We ran r2SCAN meta-GGA on the (191) Ga₂Os₅Ta₂ surface (Cmcm, no. 63) (remark: on (191), next to Ga, Os and Ta) and found that its DFT-r2SCAN energy of side-by-side N₂ dissociation products is -0.71 eV.